Simulation summary

GeC in P3m1, no. 156 was studied in PBEsol+D3(BJ), where its volume of the conventional unit cell equals 238.4 Å³, its number of atoms in the cell equals 20 and its volume per atom equals 11.92 Å³.

Within PET-OMat-S (machine-learned potential), CuTi4Al5 in P4/mmm, no. 123 is found to have a volume of the conventional unit cell of 156.2 Å³, a number of atoms in the cell of 10 and a volume per atom of 15.62 Å³.

Within PET-OMat-S (machine-learned potential), Ge2Sn4S3Se3 in P2/m, no. 10 is found to have a volume of the conventional unit cell (Z = 1) of 296.5 Å³.

Ru3Cu4Co in Amm2, no. 38 was studied in r2SCAN, where its volume of the conventional unit cell (Z = 2) equals 196.1 Å³ and its volume per atom equals 12.25 Å³.

Mg7Sn8GeF48 in R-3, no. 148 was studied in r2SCAN, where its volume of the conventional unit cell (hexagonal axes) equals 2619 Å³ and its number of formula units Z equals 3.

MgAl3B8 in Pmmm was studied in PET-OMat-S (machine-learned potential), where its volume of the conventional unit cell (12 atoms) equals 104.6 Å³ and its volume per atom equals 8.715 Å³.

Within LDA, Sc2S2Te in R3m, no. 160 is found to have a volume of the conventional unit cell (hexagonal axes, 15 atoms) of 323.2 Å³.

Ta3WC4 in Pm-3m, no. 221 was studied in r2SCAN, where its volume of the conventional unit cell (8 atoms) equals 87.65 Å³.

Within r2SCAN, KCuTe in P63/mmc, no. 194 is found to have a volume of the conventional unit cell (6 atoms) of 171.8 Å³.

CsMnF4 in P4/mbm, no. 127 was studied in r2SCAN+U+rVV10, where its volume of the conventional unit cell (12 atoms) equals 199.7 Å³.

Within HSE06, BaGe3O4 in P-62c, no. 190 is found to have a volume of the conventional unit cell of 272.6 Å³ and a number of atoms in the cell of 16.

ScAu4 in I4/m, no. 87 was studied in r2SCAN, where its volume of the conventional unit cell equals 177.1 Å³ and its number of formula units Z equals 2.

AuCuSn2 in Pnnm, no. 58 was studied in MACE-MPA-0 (machine-learned potential), where its volume of the conventional unit cell equals 173.5 Å³ and its number of formula units Z equals 2.

SrSnS3 in Cmcm, no. 63 was studied in PET-MAD-S 1.6 (machine-learned potential), where its volume of the conventional unit cell (20 atoms) equals 463.2 Å³ and its volume per atom equals 23.16 Å³.

Within HSE06, CsKZnPb in Ama2, no. 40 is found to have a volume of the conventional unit cell (16 atoms) of 677.6 Å³ and a volume per atom of 42.35 Å³.

La5RhTe4 in R-3m, no. 166 was studied in r2SCAN+rVV10, where its volume of the conventional unit cell (hexagonal axes, 30 atoms) equals 968.4 Å³ and its volume per atom equals 32.28 Å³.

Ca8ZnCd3Si4 in Pm-3m, no. 221 was studied in PET-OMat-S (machine-learned potential), where its volume of the conventional unit cell equals 401.5 Å³, its number of formula units Z equals 1 and its volume per atom equals 25.10 Å³.

PtAu2Ag4 in Cmmm, no. 65 was studied in MS1, where its volume of the conventional unit cell (14 atoms) equals 235.6 Å³.

Within r2SCAN, CsCl-type USb is found to have a volume of the conventional unit cell of 52.91 Å³ and a number of atoms in the cell of 2.

Sc3SnTe2 in Immm, no. 71 was studied in PBEsol, where its volume of the conventional unit cell (Z = 2) equals 294.5 Å³ and its volume per atom equals 24.54 Å³.

Within r2SCAN, Li3Bi in R3m, no. 160 is found to have a volume of the conventional unit cell (hexagonal axes, Z = 15) of 1188 Å³.

Within r2SCAN, HfTaMo2 in P4/mmm, no. 123 is found to have a volume of the conventional unit cell of 69.54 Å³ and a number of formula units Z of 1.

Within PBE, Ga3Al2Sb5 in R3m, no. 160 is found to have a volume of the conventional unit cell (hexagonal axes) of 901.9 Å³ and a number of formula units Z of 3.

ThCu4Al8 in I4/mmm, no. 139 was studied in PBEsol, where its volume of the conventional unit cell equals 398.7 Å³ and its number of formula units Z equals 2.

Within r2SCAN, Ca2FeCr2TiO8 in Pmn21, no. 31 is found to have a volume of the conventional unit cell (28 atoms) of 293.4 Å³.

Sr2MgCu2Zn in Ibam, no. 72 was studied in r2SCAN, where its volume of the conventional unit cell (24 atoms) equals 595.7 Å³.

layered hexagonal MgMoN2 was studied in SOGGA11, where its volume of the conventional unit cell equals 76.45 Å³, its number of formula units Z equals 2 and its volume per atom equals 9.556 Å³.

Within r2SCAN, Nb2Bi in I4/mmm is found to have a volume of the conventional unit cell of 268.9 Å³ and a number of atoms in the cell of 12.

Zr2Zn3Al3 in Im-3m, no. 229 was studied in r2SCAN, where its volume of the conventional unit cell (32 atoms) equals 531.2 Å³.

Ga3Te2S in C2/m, no. 12 was studied in optB86b-vdW, where its volume of the conventional unit cell (24 atoms) equals 669.4 Å³.

Within r2SCAN, LiBSe2 in I-42d, no. 122 is found to have a volume of the conventional unit cell (16 atoms) of 284.3 Å³.

Cu7Cd in Fm-3m, no. 225 was studied in r2SCAN, where its volume of the conventional unit cell (Z = 4) equals 402.5 Å³ and its volume per atom equals 12.58 Å³.